Within r2SCAN+rVV10, K6EuI8 (space group Fm-3m) is found to have a hull distance of 8 meV per atom, an energy of cohesion of 3.02 eV per atom, a crystal density of 3.43 g/cm³ and a ΔEf with SOC of -1.703 eV per atom. Within r2SCAN, MgBe2F6 (space group C2/c) is found to have a hull distance of 12 meV per atom, an energy of cohesion of 5.22 eV per atom and a crystal density of 2.65 g/cm³. Within r2SCAN+rVV10, Ag₃NbSe₂S₂ (space group Cmm2) is found to have a hull distance of 60 meV per atom, an energy of cohesion of 3.95 eV per atom and a crystal density of 4.79 g/cm³. Within r2SCAN+rVV10, Gd4OsCl4 (space group C2/c) is found to have a hull distance of 0.0 meV per atom, an energy of cohesion of 5.19 eV per atom, a crystal density of 6.62 g/cm³ and a ΔEf with SOC of -1.739 eV per atom. Within r2SCAN, SrCd₃Ti₄O₁₂ (space group Im3̄) is found to have a hull distance of 15 meV per atom, an energy of cohesion of 5.65 eV per atom and a crystal density of 5.98 g/cm³. Within r2SCAN+U+rVV10, NaMnInBr₄ (space group P2₁/m) is found to have a hull distance of 75 meV per atom and a crystal density of 3.95 g/cm³. Ca₃PtSb₂ (space group Pnma) was studied in r2SCAN+rVV10, where its hull distance equals 6 meV per atom, its energy of cohesion equals 4.21 eV per atom, its crystal density equals 5.66 g/cm³ and its ΔEf with SOC equals -1.139 eV per atom. BeCdSi₂As₄ (space group I4̄) was studied in r2SCAN, where its hull distance equals 44 meV per atom, its energy of cohesion equals 3.42 eV per atom and its crystal density equals 4.64 g/cm³. Within r2SCAN, AmCmZr₂O₇ (space group Imma) is found to have a hull distance of 1 meV per atom, an energy of cohesion of 7.00 eV per atom, a crystal density of 8.58 g/cm³, a total magnetic moment of 1 μB per formula unit and a ΔEf with SOC of -3.604 eV per atom. Sr₄OI₆ (space group P6₃mc) was studied in r2SCAN+rVV10, where its hull distance equals 0.0 meV per atom, its energy of cohesion equals 3.95 eV per atom, its crystal density equals 4.90 g/cm³ and its ΔEf with SOC equals -2.174 eV per atom. As measured, it has a density of 4.79 g/cm³ (hexagonal, directly measured density). FeP₃ (space group P1̄) was studied in r2SCAN, where its hull distance equals 28 meV per atom, its energy of cohesion equals 4.06 eV per atom and its crystal density equals 4.50 g/cm³. Within r2SCAN+rVV10, PaI₂Br₂ (space group Cmmm) is found to have a hull distance of 54 meV per atom, an energy of cohesion of 3.90 eV per atom, a crystal density of 5.37 g/cm³ and a ΔEf with SOC of -1.346 eV per atom. ordered KCaAs₀.₅P₀.₅ (space group P4mm) was studied in r2SCAN+rVV10, where its hull distance equals 1 meV per atom, its energy of cohesion equals 3.15 eV per atom and its crystal density equals 2.30 g/cm³. GdVO4 (space group I41/amd) was studied in r2SCAN, where its hull distance equals 0.0 meV per atom, its energy of cohesion equals 6.59 eV per atom and its crystal density equals 5.48 g/cm³. Measurements on GdVO4 (I41/amd) find a density of 5.47 g/cm³ (single crystal). Cs2I3O8(IO3) (space group P63) was studied in r2SCAN, where its hull distance equals 0.0 meV per atom, its energy of cohesion equals 2.92 eV per atom, its crystal density equals 4.91 g/cm³ and its ΔEf with SOC equals -0.695 eV per atom. Within r2SCAN+rVV10, C₁₂H₈CoN₄O₂ (space group P2₁/c) is found to have a hull distance of 242 meV per atom, an energy of cohesion of 5.32 eV per atom and a crystal density of 1.80 g/cm³. FeZr(PO₄)₃ (space group Pna2₁) was studied in r2SCAN+U, where its hull distance equals 140 meV per atom and its crystal density equals 2.96 g/cm³. Within r2SCAN, silver bismuth sulphide (space group R3̄m) is found to have a hull distance of 10 meV per atom, an energy of cohesion of 3.08 eV per atom, a crystal density of 7.11 g/cm³ and a ΔEf with SOC of -0.232 eV per atom. Experimentally, AgBiS2 (phase not stated) has a density of 7.02 g/cm³ (300 K, X-ray density) and a formation enthalpy of -118.6 kJ/mol (298 K, EMF). LaGaF₆ (space group R3̄m) was studied in r2SCAN, where its hull distance equals 49 meV per atom, its energy of cohesion equals 5.16 eV per atom and its crystal density equals 5.55 g/cm³. CaMg₃₀VO₃₂ (space group P4/mmm) was studied in r2SCAN+U, where its hull distance equals 20 meV per atom and its crystal density equals 3.65 g/cm³. NaTl₃Ga₂I₆ (space group C2/m) was studied in r2SCAN+rVV10, where its hull distance equals 74 meV per atom, its energy of cohesion equals 2.60 eV per atom, its crystal density equals 5.62 g/cm³ and its ΔEf with SOC equals -0.634 eV per atom. Within r2SCAN+rVV10, Rb₂PdHBr₆ (space group C2/m) is found to have a hull distance of 41 meV per atom, an energy of cohesion of 2.74 eV per atom and a crystal density of 4.47 g/cm³. yttrium monoaluminate (space group Pmc2₁) was studied in r2SCAN, where its hull distance equals 79 meV per atom, its energy of cohesion equals 6.81 eV per atom and its crystal density equals 4.97 g/cm³. Experimentally, YAlO3 (orthorhombic perovskite, Pnma) has a density of 5.35 g/cm³. Ra₂MnPuO₆ (space group Fm3̄m) was studied in r2SCAN+U, where its hull distance equals 51 meV per atom and its crystal density equals 9.56 g/cm³. Na₂BaCeSe₄ (space group P2/m) was studied in r2SCAN+rVV10, where its hull distance equals 62 meV per atom, its energy of cohesion equals 4.24 eV per atom and its crystal density equals 4.61 g/cm³. FrGeH₃ (space group Pmn2₁) was studied in r2SCAN+rVV10, where its hull distance equals 0.0 meV per atom, its crystal density equals 4.97 g/cm³ and its ΔEf with SOC equals -0.193 eV per atom. Within r2SCAN+rVV10, RbZnPuTe₃ (space group Cmcm) is found to have a hull distance of 0.0 meV per atom, an energy of cohesion of 3.44 eV per atom, a crystal density of 6.18 g/cm³ and a ΔEf with SOC of -1.132 eV per atom. indium(II) sulfide (space group P6̄m2) was studied in r2SCAN+rVV10, where its hull distance equals 14 meV per atom, its energy of cohesion equals 3.55 eV per atom and its crystal density equals 4.63 g/cm³. Experiment gives InS (orthorhombic, Pnnm) a density of 5.2 g/cm³ (298 K). C₅H₉Cl₅MoNO₂ (space group P2₁) was studied in r2SCAN+rVV10, where its hull distance equals 144 meV per atom, its energy of cohesion equals 4.21 eV per atom and its crystal density equals 2.17 g/cm³. Within r2SCAN+rVV10, Cs₂Ag₂PuSe₄ (space group C2/m) is found to have a hull distance of 0.0 meV per atom, an energy of cohesion of 3.68 eV per atom, a crystal density of 6.52 g/cm³ and a ΔEf with SOC of -1.193 eV per atom. Within r2SCAN+rVV10, C₁₁H₈FeN₄O₇ (space group P1̄) is found to have a hull distance of 290 meV per atom, an energy of cohesion of 5.16 eV per atom and a crystal density of 1.74 g/cm³. Within r2SCAN, ordered Cd₀.₂Zn₀.₈Se (space group I4̄m2) is found to have a hull distance of 9 meV per atom, an energy of cohesion of 2.78 eV per atom and a crystal density of 5.35 g/cm³.